Computed values

AlGePo (R-3m) by the study of doping limits (r²SCAN+rVV10, against HSE06's band edges) => n-type doping limit below the conduction-band bottom -0.276 eV, p-type doping limit above the valence-band top -0.63 eV
Ga3AlN4 (Pm) by the study of doping limits (r²SCAN, against HSE06's band edges) => n-type doping limit below the conduction-band bottom -0.84 eV, p-type doping limit above the valence-band top 0.27 eV
Ag2CdSiTe4 (I-42m) by the study of doping limits (r²SCAN, against HSE06's band edges) => n-type doping limit below the conduction-band bottom 0.58 eV, p-type doping limit above the valence-band top 0.06 eV
antimony(III) telluride (Pnma) by the study of doping limits (r²SCAN+rVV10, against HSE06's band edges) => n-type doping limit below the conduction-band bottom 0.29 eV
InAlP2 (P-4m2) by the study of doping limits (r²SCAN, against HSE06's band edges) => n-type doping limit below the conduction-band bottom -0.26 eV, p-type doping limit above the valence-band top -0.17 eV, lower doping limit -0.26 eV
Sr3P4 (Fdd2) by the study of doping limits (r²SCAN+rVV10, against HSE06's band edges) => n-type doping limit below the conduction-band bottom -0.45 eV, p-type doping limit above the valence-band top -0.31 eV, higher doping limit -0.31 eV
Al2SbAs (I-42d) by the study of doping limits (r²SCAN+rVV10, against HSE06's band edges) => n-type doping limit below the conduction-band bottom -0.28 eV, p-type doping limit above the valence-band top -0.41 eV, lower doping limit -0.41 eV